According to GGA-PBEsol, Al2Cr3TaC2 (P3m1, trigonal) has a unit cell volume of 93.54 Å³ and a number of formula units Z of 1.
At the r²SCAN+D3(BJ)-ATM level, LaLu3O4F4 (Imm2) shows a unit cell volume of 324.7 Å³ and a number of atoms in the cell of 24.
At the r²SCAN+rVV10 level, Pd2CoTe6 (C2/m, monoclinic) shows a unit cell volume of 429.7 Å³, a number of formula units Z of 2 and a volume per atom of 23.87 Å³.
According to GGA-PBE, Al9Ir2 (P21/c, monoclinic) has a unit cell volume of 361.3 Å³ and a number of atoms in the cell of 22.
According to GGA-PBE, ScZn2 (I41/amd) has a unit cell volume of 416.2 Å³, a number of atoms in the cell of 24 and a volume per atom of 17.34 Å³.
According to GGA-PBEsol, wurtzite CdO has a unit cell volume (4 atoms) of 65.18 Å³.
According to GGA-PBEsol, NbTiZr2C2Si2 (Pmm2, orthorhombic) has a unit cell volume (Z = 1) of 119.9 Å³.
At the PET-MAD-S 1.6 (machine-learned potential) level, AlCuSSe (I212121, orthorhombic) shows a unit cell volume of 318.3 Å³ and a number of atoms in the cell of 16.
According to r2SCAN meta-GGA, K4Cu2Te2S (C2/c) has a unit cell volume (Z = 4) of 1257 Å³ and a volume per atom of 34.93 Å³.
According to GGA-PBE, NbHfLuO6 (C2/c, monoclinic) has a unit cell volume (Z = 4) of 451.1 Å³ and a volume per atom of 12.53 Å³.
At the PET-OMAD-S (machine-learned potential) level, ordered Al0.5Ga0.5N (P3m1, trigonal) shows a unit cell volume of 131.1 Å³ and a number of atoms in the cell of 12.
According to GGA-PBEsol, ordered LaAl0.25Ga0.75 (C2/m, monoclinic) has a unit cell volume of 391.4 Å³ and a number of atoms in the cell of 16.
At the r2SCAN meta-GGA level, CrV (Fd-3m, cubic) shows a unit cell volume (Z = 8) of 198.2 Å³.
According to r2SCAN meta-GGA, CaMn3C4 (P-43m) has a unit cell volume (Z = 1) of 101.3 Å³.
At the PET-OMat-S (machine-learned potential) level, CoNi5 (Amm2) shows a unit cell volume of 129.8 Å³, a number of atoms in the cell of 12 and a volume per atom of 10.81 Å³.
According to DFT-LDA, ordered CdS0.6Se0.4 (I-4m2, tetragonal) has a unit cell volume (20 atoms) of 512.3 Å³.
At the GGA-PBEsol level, HfLu2MgO6 (R-3, rhombohedral) shows a unit cell volume (hexagonal axes, Z = 3) of 371.8 Å³ and a volume per atom of 12.39 Å³.
At the r2SCAN meta-GGA level, BiCdSrH (P3m1, trigonal) shows a unit cell volume of 100.9 Å³ and a number of formula units Z of 1.
At the rVV10 level, Pt2ZrS3Se3 (P3m1, trigonal) shows a unit cell volume (9 atoms) of 198.0 Å³ and a volume per atom of 22.00 Å³.
At the r²SCAN+rVV10 level, Na2ZnS2 (P-42m) shows a unit cell volume of 224.6 Å³ and a number of formula units Z of 2.
At the GGA-PBEsol level, WTiSi4 (F222, orthorhombic) shows a unit cell volume of 324.8 Å³, a number of atoms in the cell of 24 and a volume per atom of 13.53 Å³.
At the r2SCAN meta-GGA level, Sn4InBa (F-43m, cubic) shows a unit cell volume of 731.5 Å³ and a number of formula units Z of 4.
According to r2SCAN meta-GGA, Sn2AuLi2 (I41/amd, tetragonal) has a unit cell volume of 414.6 Å³ and a number of formula units Z of 4.
According to rev-vdW-DF2, ordered Sn0.5Si0.5BiTe3 (P31m, trigonal) has a unit cell volume (10 atoms) of 346.2 Å³.
At the MS0 level, GaAg2BaSe4 (I-42m, tetragonal) shows a unit cell volume (16 atoms) of 419.3 Å³ and a volume per atom of 26.21 Å³.
At the r²SCAN+rVV10 level, Td-WTe2 shows a unit cell volume (Z = 4) of 316.0 Å³.
According to r²SCAN+rVV10, NpY3Rb3S8 (R-3m, rhombohedral) has a unit cell volume (hexagonal axes) of 1292 Å³ and a number of formula units Z of 3.
At the r2SCAN meta-GGA level, SnGa2Mg5 (I4/mcm, tetragonal) shows a unit cell volume of 684.8 Å³, a number of atoms in the cell of 32 and a volume per atom of 21.40 Å³.
According to r²SCAN+rVV10, Sn2CS2 (I4/mmm, tetragonal) has a unit cell volume (Z = 2) of 180.6 Å³.
According to HSE06 hybrid DFT, TaRbF6 (R-3, rhombohedral) has a unit cell volume (hexagonal axes, 24 atoms) of 430.8 Å³.
According to GGA-PBEsol, TiS (Cmcm, orthorhombic) has a unit cell volume (8 atoms) of 114.1 Å³.
At the r2SCAN meta-GGA level, LaNi2Al2 (Fddd) shows a unit cell volume of 719.2 Å³, a number of atoms in the cell of 40 and a volume per atom of 17.98 Å³.